DFT results

| Formula | Symmetry | System | Method | Vacuum work function [eV] |
|---|---|---|---|---|
| Ni3Cu | No. 187 | (10-11) surface plane, top layer a half layer of Ni, then Cu | r2SCAN | 4.7 |